(01-12)-oriented Sr2Rh3Ir surface (R-3m), top layer a half layer of RhIr, then Sr
functional: DFT-r2SCAN
mean in-plane tensile surface stress: 1.6 N/m

NiSbF (Pmmn), (010) surface, ending in NiSbF over NiSbF
functional: DFT-r2SCAN
mean in-plane tensile surface stress: -2.3 N/m

(10-10)-oriented GdZnIn surface (P63/mmc), top layer ZnIn, then 2 Gd
functional: DFT-r2SCAN
mean in-plane tensile surface stress: 2.0 N/m

(001)-oriented BaN2 surface (C2/c), top layer a half layer of N, then a half layer of N and Ba
functional: DFT-r2SCAN
mean in-plane tensile surface stress: -0.4 N/m

(001)-oriented LTO La2NiO4 surface, top layer a half layer of O, then O
functional: r2SCAN+U
mean in-plane tensile surface stress: -0.1 N/m

(210)-oriented pyrite-type ZnS2 surface, top layer a half layer of Zn, then S
functional: DFT-r2SCAN
mean in-plane tensile surface stress: 0.2 N/m

(10-10)-oriented Ni2In-type MnNiGe surface, top layer a half layer of Mn, then NiGe
functional: DFT-r2SCAN
mean in-plane tensile surface stress: 1.4 N/m

Hf3Pd4P3 (Pnma), (001) surface, ending in Pd over Pd2P
functional: DFT-r2SCAN
mean in-plane tensile surface stress: 1.4 N/m

(21-30)-oriented BaTiSe3 surface (P63/mmc), top layer a half layer of Se, then Se (out of BaSe), Ba (out of BaSe), a half layer of Se and 2 Ti
functional: r2SCAN+rVV10
mean in-plane tensile surface stress: 0.1 N/m

(101)-oriented Rh2MnSb surface (I4/mmm), top layer a half layer of Sb, then Rh
functional: DFT-r2SCAN
mean in-plane tensile surface stress: 2.3 N/m

(101)-oriented NdZn2 surface (Imma), top layer 2 Zn, then Nd
functional: DFT-r2SCAN
mean in-plane tensile surface stress: 0.5 N/m

(10-11)-oriented C40 VSi2 surface, top layer a half layer of Si, then Si
functional: DFT-r2SCAN
mean in-plane tensile surface stress: 2.5 N/m

(10-11)-oriented RbTbSe2 surface (R-3m), top layer a half layer of Rb, then Se
functional: r2SCAN+rVV10
remark: 4f levels left out
mean in-plane tensile surface stress: 0.4 N/m

Cr4GeTe8 (F-43m), (110) surface, ending in Te (out of CrTe2) over CrTe (out of CrTe2) and Cr2GeTe4
functional: r2SCAN+rVV10
mean in-plane tensile surface stress: 0.7 N/m

(100)-oriented CuC4ONH7Cl surface (C2/m), top layer O (out of CuC2ONH2), then H (out of 3 H), C, CH2, 2 H (out of 3 H), CuC2NH2 (out of CuC2ONH2) and 2 Cl
functional: r2SCAN+rVV10
mean in-plane tensile surface stress: 0.1 N/m

NbRhPt4 (Cmmm), (110) surface, ending in half a plane of Rh over Pt
functional: DFT-r2SCAN
mean in-plane tensile surface stress: 2.7 N/m